DFT results

| Crystal | Symmetry | Method | Remark | Result |
|---|---|---|---|---|
| InN | - | MS2 | - | unit cell volume 62.09 Å³; number of formula units Z 2 |
| MgAu4Bi5 | C2/m | r²SCAN+rVV10 | - | unit cell volume (20 atoms) 528.6 Å³; volume per atom 26.43 Å³ |
| Cs4BiPO5 | Cm | MACE-MPA-0+D3(BJ) (machine-learned potential) | - | unit cell volume 573.3 Å³; number of atoms in the cell 22 |
| C₆H₄ClN₃ | P1̄ | r²SCAN+D3(BJ) | - | unit cell volume (Z = 2) 291.3 Å³ |
| fluorite-type BaCl₂ | - | r²SCAN+rVV10 | - | unit cell volume 387.4 Å³; number of formula units Z 4 |
| K2TlTeS | P21/m | r²SCAN+rVV10 | - | unit cell volume 330.7 Å³; number of formula units Z 2 |
| BiSbSTeSe | Cm | SevenNet-0+D3(BJ) (machine-learned potential) | - | unit cell volume 568.2 Å³; number of formula units Z 4 |
| CuK₄CsO₂S | P4/mmm | DFT-r2SCAN | - | unit cell volume 254.3 Å³; number of atoms in the cell 9 |
| InTmGd | P6₃/mmc | DFT-r2SCAN | - | unit cell volume (Z = 2) 172.0 Å³ |
| HfAu4Zn5 | P4/mmm | DFT-r2SCAN | - | unit cell volume 160.2 Å³; number of formula units Z 1 |
| D03 Mn₃Ge | - | DFT-r2SCAN | doubtful | unit cell volume (16 atoms) 223.4 Å³; volume per atom 13.96 Å³ |
| double perovskite NbLuBa₂O₆ | - | HISS+SOC | - | unit cell volume 581.6 Å³; number of atoms in the cell 40 |
| InSn | I41/amd | DFT-r2SCAN | - | unit cell volume (8 atoms) 214.7 Å³ |
| YLaIn₄ | F4̄3m | DFT-HSE06 | - | unit cell volume (24 atoms) 630.7 Å³ |
| Pb₂MgCaP₄ | I4̄2m | MACE-MPA-0 (machine-learned potential) | - | unit cell volume (16 atoms) 464.4 Å³; volume per atom 29.03 Å³ |
| CdLi₃ | Fm3̄m | DFT (LDA) | - | unit cell volume (16 atoms) 261.2 Å³ |
| NaTaSe2 | P63/mmc | DFT-r2SCAN | - | unit cell volume (Z = 2) 161.4 Å³ |
| (ClO2F)2(Cl2)(ClF3)2 | P-1 | r²SCAN+rVV10 | - | unit cell volume (Z = 1) 310.1 Å³ |
| AlGa₂Ta | I4/mmm | DFT-PBEsol | - | unit cell volume 122.7 Å³; number of atoms in the cell 8 |
| beta-V₂O₅ | - | rVV10 | - | unit cell volume (Z = 2) 163.1 Å³ |
| Li₆S₂HCl | C2 | DFT-PBEsol | doubtful | unit cell volume (Z = 2) 341.0 Å³ |
| ZnO₂H₂ | Pna2₁ | r²SCAN+rVV10 | - | unit cell volume (20 atoms) 167.6 Å³ |
| Al₇Ge₈SbO₂₈ | P1 | DFT-HSE06 | - | unit cell volume 514.4 Å³; number of atoms in the cell 44 |
| Sn₂Zr₂S₇Se | Cm | MACE-MPA-0 (machine-learned potential) | - | unit cell volume 591.6 Å³; number of formula units Z 2 |